Compound & Symmetry & Functional & Result \\
\hline
Hf2ZrS6 & C2/m & r2SCAN+rVV10 & Hf–S nearest-neighbor distance 2.54 Å; Zr–S nearest-neighbor distance 2.56 Å \\
Sr$_6$Pt$_2$Au & No. 162 & DFT-r2SCAN & Sr–Pt nearest-neighbor distance 3.01 Å; Sr–Au nearest-neighbor distance 3.17 Å \\
K$_3$La$_3$PuO$_8$ & No. 166 & DFT-r2SCAN & Pu–O nearest-neighbor distance 2.25 Å; La–O nearest-neighbor distance 2.43 Å; K–O nearest-neighbor distance 2.87 Å \\
Ca3Ni2O7 & Cmc21 & DFT-r2SCAN & Ni–O nearest-neighbor distance 1.87 Å; Ca–O nearest-neighbor distance 2.24 Å \\
CsNpGe$_2$Br$_8$ & No. 148 & r2SCAN+rVV10 & Ge–Br nearest-neighbor distance 2.41 Å; Np–Br nearest-neighbor distance 2.88 Å; Cs–Br nearest-neighbor distance 3.66 Å \\
TlPu$_2$Cl$_6$ & No. 162 & r2SCAN+rVV10 & Pu–Cl nearest-neighbor distance 2.79 Å; Tl–Cl nearest-neighbor distance 3.16 Å \\
Ca$_2$LaMoO$_6$ & No. 14 & r2SCAN+U & Mo–O nearest-neighbor distance 1.91 Å; Ca–O nearest-neighbor distance 2.30 Å; La–O nearest-neighbor distance 2.39 Å \\
Pu3O8 & Cmcm & DFT-r2SCAN & Pu–O nearest-neighbor distance 1.85 Å \\
AuZn$_4$ & No. 87 & DFT-r2SCAN & d$_{NN}$(Zn–Zn) 2.69 Å; Au–Zn nearest-neighbor distance 2.76 Å \\
Fe$_2$OF$_3$ & No. 63 & r2SCAN+U & Fe–O nearest-neighbor distance 1.91 Å; Fe–F nearest-neighbor distance 2.00 Å \\
LiBi$_3$O$_4$Cl$_2$ & No. 38 & DFT-r2SCAN & Li–O nearest-neighbor distance 2.05 Å; Bi–O nearest-neighbor distance 2.23 Å; Bi–Cl nearest-neighbor distance 3.23 Å \\
Sc$_4$GaSnN$_2$ & No. 187 & DFT-r2SCAN & Sc–N nearest-neighbor distance 2.22 Å; Sc–Ga nearest-neighbor distance 2.94 Å; Sc–Sn nearest-neighbor distance 3.08 Å \\
Na$_2$NpI$_8$ & No. 12 & r2SCAN+rVV10 & Np–I nearest-neighbor distance 2.98 Å; d$_{NN}$(I–I) 3.12 Å; Na–I nearest-neighbor distance 3.17 Å \\
Rb2LiPuBr5 & Cmc21 & r2SCAN+rVV10 & Li–Br nearest-neighbor distance 2.43 Å; Pu–Br nearest-neighbor distance 2.94 Å; Rb–Br nearest-neighbor distance 3.32 Å \\
C16H18N2O & P-1 & r2SCAN+rVV10 & H–N nearest-neighbor distance 1.03 Å; C–H nearest-neighbor distance 1.08 Å; C–O nearest-neighbor distance 1.24 Å; C–N nearest-neighbor distance 1.34 Å; d$_{NN}$(C–C) 1.37 Å \\
LaCrTeO$_6$ & No. 163 & r2SCAN+U & Te–O nearest-neighbor distance 1.93 Å; Cr–O nearest-neighbor distance 1.99 Å; La–O nearest-neighbor distance 2.45 Å \\